tetragonal SrMnHgGa₂ (P4/mmm, tetragonal) | PBEsol+DMFT | electronic heat capacity coefficient γ: 31.485 mJ/(mol K²)
orthorhombic Ti₄CrMoCo₂ (Pmma, orthorhombic), 2 + 2 superlattice | PBEsol+DMFT | electronic heat capacity coefficient γ: 26.720 mJ/(mol K²)
monoclinic La₂NiIr (Cm, monoclinic) | PBEsol+DMFT | electronic heat capacity coefficient γ: 10.156 mJ/(mol K²)
tetragonal SrRhSn (P4/nmm, tetragonal) | PBEsol+DMFT | electronic heat capacity coefficient γ: 8.211 mJ/(mol K²)
orthorhombic Nb₂SnVS₈ (Pmm2, orthorhombic) | PBEsol+DMFT | electronic heat capacity coefficient γ: 33.52 mJ/(mol K²)
rhombohedral NaRuPb₂O₆ (R3, rhombohedral) | PBEsol+DMFT | electronic heat capacity coefficient γ: 42.99 mJ/(mol K²)
trigonal Co₃Pd₂Ge₃ (P3m1, trigonal) | PBEsol+DMFT | electronic heat capacity coefficient γ: 36.152 mJ/(mol K²)
tetragonal Ni₄SnSb (P4mm, tetragonal), +4.5% shear strain between [001] and [110] | PBEsol+DMFT | electronic heat capacity coefficient γ: 13.158 mJ/(mol K²)
monoclinic PtV₂S₆ (C2/m, monoclinic), at 3 GPa | PBEsol+DMFT | electronic heat capacity coefficient γ: 4.716 mJ/(mol K²)
tetragonal YCo₂P₂ (P4/nmm, tetragonal) | PBEsol+DMFT | electronic heat capacity coefficient γ: 12.765 mJ/(mol K²)
CoAg2Cu2 (I4/mmm), (001) surface, 9.0 Å film | PBEsol+DMFT | electronic heat capacity coefficient γ: 30.600 mJ/(mol K²)
tetragonal Hf₈Co₄CuRh₃ (I4/mmm, tetragonal) | PBEsol+DMFT | electronic heat capacity coefficient γ: 43.84 mJ/(mol K²)
tetragonal LaRhBN (P4/nmm, tetragonal) | PBEsol+DMFT | electronic heat capacity coefficient γ: 2.140 mJ/(mol K²)
rhombohedral CoCu₆Al (R-3m, rhombohedral) | PBEsol+DMFT | electronic heat capacity coefficient γ: 65.416 mJ/(mol K²)
tetragonal VRh₂Ga(100) surface (I4/mmm, tetragonal), 3.9 Å film | PBEsol+DMFT | electronic heat capacity coefficient γ: 29.732 mJ/(mol K²)
tetragonal Ta₅Fe (P4/mmm, tetragonal) | PBEsol+DMFT | electronic heat capacity coefficient γ: 15.324 mJ/(mol K²)